## Sc3IrAl3Si2 in P-62m, (11-21) face
DFT-PBEsol results
surface energy: 1.7 J/m2

## CsTmZnTe3 in Cmcm, (010) face, top layer a half layer of Cs, then a half layer of Cs and 2 Te
r²SCAN+rVV10 results
surface energy: 0.3 J/m2

## La9Ce3N13 in R3, (12-32) surface
DFT-r2SCAN results
surface energy: 0.9 J/m2

## Cr3Pd7 in C2/m, (100) surface, 13.5 Å film
DFT-PBEsol results
remark: not the ground state
surface energy: 2.0 J/m2